La-Co-Ga-Sn compound La$_{2}$CoGa$_{4}$Sn$_{2}$ (I4/mmm, tetragonal)
functional: DFT (r2SCAN)
remark: metallic, and in good metals electrons carry most of the heat
B/G ratio: 1.94
P-wave velocity V$_{P}$: 4.02 km/s
shear wave velocity: 2.22 km/s
mean sound velocity v$_{m}$: 2.48 km/s
Debye characteristic temperature: 265 K
κ$_{min}$: 0.61 W/(m·K)

Nb-Pd compound Nb$_{2}$Pd (Fmmm, orthorhombic)
functional: DFT (r2SCAN)
remark: metallic, and in good metals electrons carry most of the heat
B/G ratio: 2.90
P-wave velocity V$_{P}$: 5.41 km/s
shear wave velocity: 2.63 km/s
mean sound velocity v$_{m}$: 2.96 km/s
Debye characteristic temperature: 344 K
κ$_{min}$: 0.91 W/(m·K)

Co$_{5}$RhO$_{8}$ (cobalt rhodium oxide) (R$\bar{3}$m, rhombohedral)
functional: r2SCAN+U
B/G ratio: 2.56
P-wave velocity V$_{P}$: 7.07 km/s
shear wave velocity: 3.58 km/s
mean sound velocity v$_{m}$: 4.01 km/s
Debye characteristic temperature: 558 K
κ$_{min}$: 1.7 W/(m·K)

Pd-Pt-Cu compound PdPt$_{2}$Cu (Imma, orthorhombic)
functional: DFT (r2SCAN)
remark: metallic, and in good metals electrons carry most of the heat
B/G ratio: 2.92
P-wave velocity V$_{P}$: 4.50 km/s
shear wave velocity: 2.18 km/s
mean sound velocity v$_{m}$: 2.45 km/s
Debye characteristic temperature: 300 K
κ$_{min}$: 0.83 W/(m·K)

MoCr$_{3}$N (molybdenum chromium nitride) (Pm$\bar{3}$m, cubic)
functional: DFT (r2SCAN)
remark: metallic, and in good metals electrons carry most of the heat
B/G ratio: 1.45
P-wave velocity V$_{P}$: 6.67 km/s
shear wave velocity: 3.99 km/s
mean sound velocity v$_{m}$: 4.42 km/s
Debye characteristic temperature: 581 K
κ$_{min}$: 1.6 W/(m·K)

Cu$_{2}$Cr$_{3}$TiSe$_{8}$ (copper chromium titanium selenide) (R$\bar{3}$m, rhombohedral)
functional: DFT (r2SCAN)
remark: metallic, and in good metals electrons carry most of the heat
B/G ratio: 2.66
P-wave velocity V$_{P}$: 4.62 km/s
shear wave velocity: 2.31 km/s
mean sound velocity v$_{m}$: 2.59 km/s
Debye characteristic temperature: 283 K
κ$_{min}$: 0.69 W/(m·K)

ordered Sr$_{0.75}$Ca$_{0.25}$HfO$_{3}$ (Pm, monoclinic)
functional: DFT (r2SCAN)
B/G ratio: 1.72
P-wave velocity V$_{P}$: 6.29 km/s
shear wave velocity: 3.60 km/s
mean sound velocity v$_{m}$: 4.00 km/s
Debye characteristic temperature: 501 K
κ$_{min}$: 1.3 W/(m·K)

Ba-Ca-Zn compound BaCaZn$_{3}$ (Cmcm, orthorhombic)
functional: DFT (r2SCAN)
remark: metallic, and in good metals electrons carry most of the heat
B/G ratio: 3.79
P-wave velocity V$_{P}$: 3.10 km/s
shear wave velocity: 1.37 km/s
mean sound velocity v$_{m}$: 1.54 km/s
Debye characteristic temperature: 152 K
κ$_{min}$: 0.36 W/(m·K)

VGaAl2 (I-4m2)
functional: DFT (r2SCAN)
remark: metallic, and in good metals electrons carry most of the heat
B/G ratio: 1.24
P-wave velocity V$_{P}$: 7.37 km/s
shear wave velocity: 4.59 km/s
mean sound velocity v$_{m}$: 5.06 km/s
Debye characteristic temperature: 621 K
κ$_{min}$: 1.6 W/(m·K)

AgIn$_{4}$AlSe$_{8}$ (silver indium aluminum selenide) (P$\bar{4}$2m, tetragonal)
functional: r2SCAN+rVV10
B/G ratio: 2.17
P-wave velocity V$_{P}$: 3.22 km/s
shear wave velocity: 1.72 km/s
mean sound velocity v$_{m}$: 1.92 km/s
Debye characteristic temperature: 189 K
κ$_{min}$: 0.41 W/(m·K)

Nb$_{2}$CoSi$_{2}$ (niobium cobalt silicide) (C2/m, monoclinic)
functional: DFT (r2SCAN)
remark: metallic, and in good metals electrons carry most of the heat
B/G ratio: 1.72
P-wave velocity V$_{P}$: 7.27 km/s
shear wave velocity: 4.16 km/s
mean sound velocity v$_{m}$: 4.62 km/s
Debye characteristic temperature: 569 K
κ$_{min}$: 1.5 W/(m·K)

Zr$_{4}$O$_{5}$N$_{2}$ (I4cm, tetragonal)
functional: DFT (r2SCAN)
B/G ratio: 1.98
P-wave velocity V$_{P}$: 7.99 km/s
shear wave velocity: 4.39 km/s
mean sound velocity v$_{m}$: 4.90 km/s
Debye characteristic temperature: 637 K
κ$_{min}$: 1.8 W/(m·K)

Bi2MgF12 (P-1)
functional: r2SCAN+rVV10
B/G ratio: 1.40
P-wave velocity V$_{P}$: 3.11 km/s
shear wave velocity: 1.88 km/s
mean sound velocity v$_{m}$: 2.08 km/s
Debye characteristic temperature: 262 K
κ$_{min}$: 0.68 W/(m·K)

LuBiO$_{3}$ (lutetium bismuth oxide) (R$\bar{3}$, rhombohedral)
functional: DFT (r2SCAN)
B/G ratio: 2.08
P-wave velocity V$_{P}$: 4.01 km/s
shear wave velocity: 2.17 km/s
mean sound velocity v$_{m}$: 2.43 km/s
Debye characteristic temperature: 294 K
κ$_{min}$: 0.77 W/(m·K)

FeSnSbO6 (P42nm)
functional: r2SCAN+U
B/G ratio: 2.03
P-wave velocity V$_{P}$: 7.38 km/s
shear wave velocity: 4.02 km/s
mean sound velocity v$_{m}$: 4.48 km/s
Debye characteristic temperature: 593 K
κ$_{min}$: 1.7 W/(m·K)

LaMg2Ni2 (C2/m)
functional: DFT (r2SCAN)
remark: metallic, and in good metals electrons carry most of the heat
B/G ratio: 2.43
P-wave velocity V$_{P}$: 4.34 km/s
shear wave velocity: 2.23 km/s
mean sound velocity v$_{m}$: 2.50 km/s
Debye characteristic temperature: 273 K
κ$_{min}$: 0.66 W/(m·K)

Ca-Ir compound Ca$_{4}$Ir (I4$_{1}$/amd, tetragonal)
functional: DFT (r2SCAN)
remark: metallic, and in good metals electrons carry most of the heat
B/G ratio: 1.63
P-wave velocity V$_{P}$: 3.93 km/s
shear wave velocity: 2.28 km/s
mean sound velocity v$_{m}$: 2.53 km/s
Debye characteristic temperature: 234 K
κ$_{min}$: 0.45 W/(m·K)

Nb$_{2}$MnSi$_{2}$ (niobium manganese silicide) (C2/m, monoclinic)
functional: DFT (r2SCAN)
remark: metallic, and in good metals electrons carry most of the heat
B/G ratio: 1.66
P-wave velocity V$_{P}$: 7.00 km/s
shear wave velocity: 4.05 km/s
mean sound velocity v$_{m}$: 4.49 km/s
Debye characteristic temperature: 546 K
κ$_{min}$: 1.4 W/(m·K)

Ta3Cr8Al (P3m1)
functional: DFT (r2SCAN)
remark: metallic, and in good metals electrons carry most of the heat
B/G ratio: 2.64
P-wave velocity V$_{P}$: 6.01 km/s
shear wave velocity: 3.01 km/s
mean sound velocity v$_{m}$: 3.38 km/s
Debye characteristic temperature: 424 K
κ$_{min}$: 1.2 W/(m·K)

Ta-V-Rh-Pt compound TaVRhPt (Pmmm, orthorhombic)
functional: DFT (r2SCAN)
remark: metallic, and in good metals electrons carry most of the heat
B/G ratio: 1.96
P-wave velocity V$_{P}$: 5.19 km/s
shear wave velocity: 2.86 km/s
mean sound velocity v$_{m}$: 3.19 km/s
Debye characteristic temperature: 385 K
κ$_{min}$: 1.0 W/(m·K)

Fe$_{2}$NiB (iron nickel boride) (Pnma, orthorhombic)
functional: DFT (r2SCAN)
remark: metallic, and in good metals electrons carry most of the heat
B/G ratio: 2.29
P-wave velocity V$_{P}$: 6.47 km/s
shear wave velocity: 3.40 km/s
mean sound velocity v$_{m}$: 3.80 km/s
Debye characteristic temperature: 530 K
κ$_{min}$: 1.6 W/(m·K)

Ti$_{3}$CrC$_{2}$As$_{2}$ (P3m1, trigonal)
functional: DFT (r2SCAN)
remark: metallic, and in good metals electrons carry most of the heat
B/G ratio: 1.56
P-wave velocity V$_{P}$: 7.21 km/s
shear wave velocity: 4.24 km/s
mean sound velocity v$_{m}$: 4.70 km/s
Debye characteristic temperature: 596 K
κ$_{min}$: 1.6 W/(m·K)

Ba$_{4}$SnS$_{5}$ (barium tin sulfide) (I4, tetragonal)
functional: r2SCAN+rVV10
B/G ratio: 2.14
P-wave velocity V$_{P}$: 4.01 km/s
shear wave velocity: 2.15 km/s
mean sound velocity v$_{m}$: 2.40 km/s
Debye characteristic temperature: 227 K
κ$_{min}$: 0.47 W/(m·K)

MgCu$_{5}$Ge$_{2}$ (magnesium copper germanide) (P4/mmm, tetragonal)
functional: DFT (r2SCAN)
remark: metallic, and in good metals electrons carry most of the heat
B/G ratio: 4.37
P-wave velocity V$_{P}$: 4.35 km/s
shear wave velocity: 1.82 km/s
mean sound velocity v$_{m}$: 2.06 km/s
Debye characteristic temperature: 259 K
κ$_{min}$: 0.79 W/(m·K)

BaNiSi (barium nickel silicide) (Pnma, orthorhombic)
functional: DFT (r2SCAN)
remark: metallic, and in good metals electrons carry most of the heat
B/G ratio: 2.05
P-wave velocity V$_{P}$: 3.99 km/s
shear wave velocity: 2.17 km/s
mean sound velocity v$_{m}$: 2.42 km/s
Debye characteristic temperature: 247 K
κ$_{min}$: 0.55 W/(m·K)

Zn$_{2}$MnTaO$_{6}$ (zinc manganese tantalum oxide) (P1, triclinic)
functional: r2SCAN+U
B/G ratio: 2.31
P-wave velocity V$_{P}$: 6.28 km/s
shear wave velocity: 3.29 km/s
mean sound velocity v$_{m}$: 3.68 km/s
Debye characteristic temperature: 497 K
κ$_{min}$: 1.5 W/(m·K)

Y$_{2}$CoCuGe$_{4}$ (yttrium cobalt copper germanide) (Amm2, orthorhombic)
functional: DFT (r2SCAN)
remark: metallic, and in good metals electrons carry most of the heat
B/G ratio: 2.45
P-wave velocity V$_{P}$: 4.86 km/s
shear wave velocity: 2.50 km/s
mean sound velocity v$_{m}$: 2.80 km/s
Debye characteristic temperature: 318 K
κ$_{min}$: 0.80 W/(m·K)

C$_{13}$H$_{12}$O$_{4}$ (P2$_{1}$, monoclinic)
functional: r2SCAN+rVV10
B/G ratio: 2.24
P-wave velocity V$_{P}$: 3.72 km/s
shear wave velocity: 1.97 km/s
mean sound velocity v$_{m}$: 2.20 km/s
Debye characteristic temperature: 317 K
κ$_{min}$: 1.0 W/(m·K)

Y$_{3}$Ag$_{4}$MnS$_{8}$ (yttrium silver manganese sulfide) (C2/m, monoclinic)
functional: DFT (r2SCAN)
B/G ratio: 3.65
P-wave velocity V$_{P}$: 4.03 km/s
shear wave velocity: 1.81 km/s
mean sound velocity v$_{m}$: 2.04 km/s
Debye characteristic temperature: 220 K
κ$_{min}$: 0.56 W/(m·K)

La$_{8}$NSe$_{4}$S$_{3}$ (R$\bar{3}$m, rhombohedral)
functional: r2SCAN+rVV10
remark: metallic, and in good metals electrons carry most of the heat
B/G ratio: 1.88
P-wave velocity V$_{P}$: 4.78 km/s
shear wave velocity: 2.67 km/s
mean sound velocity v$_{m}$: 2.97 km/s
Debye characteristic temperature: 299 K
κ$_{min}$: 0.64 W/(m·K)

Ba$_{12}$Au$_{6}$Sb (barium gold antimonide) (Im$\bar{3}$, cubic)
functional: DFT (r2SCAN)
remark: metallic, and in good metals electrons carry most of the heat
B/G ratio: 2.60
P-wave velocity V$_{P}$: 2.06 km/s
shear wave velocity: 1.04 km/s
mean sound velocity v$_{m}$: 1.16 km/s
Debye characteristic temperature: 101 K
κ$_{min}$: 0.19 W/(m·K)

Y$_{2}$AlF$_{9}$ (yttrium aluminum fluoride) (P$\bar{3}$m1, trigonal)
functional: DFT (r2SCAN)
B/G ratio: 2.42
P-wave velocity V$_{P}$: 6.82 km/s
shear wave velocity: 3.52 km/s
mean sound velocity v$_{m}$: 3.94 km/s
Debye characteristic temperature: 455 K
κ$_{min}$: 1.2 W/(m·K)